Calculated properties

With r2SCAN meta-GGA, we obtain for Y2ZnSn [#11] a worst-axis resistivity scaling figure of merit ρ_0 × λ of 29.8 ×10⁻¹⁶ Ω m² and a transport spin polarization P_t of 23 %.
With r2SCAN meta-GGA, we obtain for V2W4Mo [#1] a worst-axis resistivity scaling figure of merit ρ_0 × λ of 10.7 ×10⁻¹⁶ Ω m².
Calculations on CoAl3 [#12] with r2SCAN meta-GGA yield a worst-axis resistivity scaling figure of merit ρ_0 × λ of 64.0 ×10⁻¹⁶ Ω m².
Calculations on Y3Fe2Ni7 [#166] with r2SCAN meta-GGA yield a worst-axis resistivity scaling figure of merit ρ_0 × λ of 35.8 ×10⁻¹⁶ Ω m².
Calculations on GdYPt4Sn2 [#187] with r2SCAN meta-GGA yield a worst-axis resistivity scaling figure of merit ρ_0 × λ of 29.2 ×10⁻¹⁶ Ω m².
Calculations on CoRh6Ga5 [Immm] with r2SCAN meta-GGA yield a worst-axis resistivity scaling figure of merit ρ_0 × λ of 27.1 ×10⁻¹⁶ Ω m² and a transport spin polarization P_t of 46 %.
With r2SCAN meta-GGA, we obtain for PuCoAl [#38] a worst-axis resistivity scaling figure of merit ρ_0 × λ of 59.2 ×10⁻¹⁶ Ω m².
With r2SCAN meta-GGA, we obtain for MnNi4Ga [#12] a worst-axis resistivity scaling figure of merit ρ_0 × λ of 23.1 ×10⁻¹⁶ Ω m².
Calculations on Hf6AlSn [#123] with r2SCAN meta-GGA yield a worst-axis resistivity scaling figure of merit ρ_0 × λ of 25.1 ×10⁻¹⁶ Ω m².
Calculations on MnCo3Pt12 [P4/mmm] with r2SCAN meta-GGA yield a worst-axis resistivity scaling figure of merit ρ_0 × λ of 9.50 ×10⁻¹⁶ Ω m² and a transport spin polarization P_t of 22 %.
With r2SCAN meta-GGA, we obtain for LaAuGa2Al [#44] a worst-axis resistivity scaling figure of merit ρ_0 × λ of 25.3 ×10⁻¹⁶ Ω m².
Calculations on Sc5Ti [#65] with r2SCAN meta-GGA yield a worst-axis resistivity scaling figure of merit ρ_0 × λ of 35.5 ×10⁻¹⁶ Ω m² and a transport spin polarization P_t of -29 %.
With r2SCAN meta-GGA, we obtain for RhPd4Pt4 [I4/mmm] a worst-axis resistivity scaling figure of merit ρ_0 × λ of 6.84 ×10⁻¹⁶ Ω m² and a transport spin polarization P_t of 5 %.
Calculations on Fe2PdPt6 [#12] with r2SCAN meta-GGA yield a worst-axis resistivity scaling figure of merit ρ_0 × λ of 15.6 ×10⁻¹⁶ Ω m² and a transport spin polarization P_t of 41 %.
With r2SCAN meta-GGA, we obtain for BaCoIrP2 [I-4m2] a worst-axis resistivity scaling figure of merit ρ_0 × λ of 17.3 ×10⁻¹⁶ Ω m².
Calculations on YPd7Au4 [#2] with r2SCAN meta-GGA yield a worst-axis resistivity scaling figure of merit ρ_0 × λ of 24.4 ×10⁻¹⁶ Ω m².
Calculations on Ti3Nb2Ga [#164] with r2SCAN meta-GGA yield a worst-axis resistivity scaling figure of merit ρ_0 × λ of 24.6 ×10⁻¹⁶ Ω m².
With r2SCAN meta-GGA, we obtain for LaCoIn4 [Pmma] a worst-axis resistivity scaling figure of merit ρ_0 × λ of 69.4 ×10⁻¹⁶ Ω m².
Calculations on YAuZn [#189] with r2SCAN meta-GGA yield a worst-axis resistivity scaling figure of merit ρ_0 × λ of 24.0 ×10⁻¹⁶ Ω m².
With r2SCAN meta-GGA, we obtain for YSc3Mg2 [#123] a worst-axis resistivity scaling figure of merit ρ_0 × λ of 28.0 ×10⁻¹⁶ Ω m².
With r2SCAN meta-GGA, we obtain for Ca2MgPd3Sn4 [#115] a worst-axis resistivity scaling figure of merit ρ_0 × λ of 19.8 ×10⁻¹⁶ Ω m².
With r2SCAN meta-GGA, we obtain for Y2CmN3 [#164] a worst-axis resistivity scaling figure of merit ρ_0 × λ of 210 ×10⁻¹⁶ Ω m² and a transport spin polarization P_t of 100 %.
Calculations on Sc4HfIr5 [#123] with r2SCAN meta-GGA yield a worst-axis resistivity scaling figure of merit ρ_0 × λ of 32.5 ×10⁻¹⁶ Ω m².
With r2SCAN meta-GGA, we obtain for La3Ni2Rh2Ge4 [#71] a worst-axis resistivity scaling figure of merit ρ_0 × λ of 28.0 ×10⁻¹⁶ Ω m².
With r2SCAN meta-GGA, we obtain for Hf8Co2Pt [#12] a worst-axis resistivity scaling figure of merit ρ_0 × λ of 41.2 ×10⁻¹⁶ Ω m².
Calculations on Ce2Ni2Zn [#71] with r2SCAN meta-GGA yield a worst-axis resistivity scaling figure of merit ρ_0 × λ of 31.9 ×10⁻¹⁶ Ω m².
Calculations on Y2RuSi [#11] with r2SCAN meta-GGA yield a worst-axis resistivity scaling figure of merit ρ_0 × λ of 38.8 ×10⁻¹⁶ Ω m².
With r2SCAN meta-GGA, we obtain for Dy3Pd2Ga9 [#71] a worst-axis resistivity scaling figure of merit ρ_0 × λ of 45.6 ×10⁻¹⁶ Ω m².
With r2SCAN meta-GGA, we obtain for La2Pd12P7 [#147] a worst-axis resistivity scaling figure of merit ρ_0 × λ of 33.6 ×10⁻¹⁶ Ω m².
With r2SCAN meta-GGA, we obtain for Pd5Pt6Al [#65] a worst-axis resistivity scaling figure of merit ρ_0 × λ of 9.32 ×10⁻¹⁶ Ω m² and a transport spin polarization P_t of 3 %.
Calculations on SrZn5 [#63] with r2SCAN meta-GGA yield a worst-axis resistivity scaling figure of merit ρ_0 × λ of 17.6 ×10⁻¹⁶ Ω m².
Calculations on Pt2RhSb [#123] with r2SCAN meta-GGA yield a worst-axis resistivity scaling figure of merit ρ_0 × λ of 20.9 ×10⁻¹⁶ Ω m².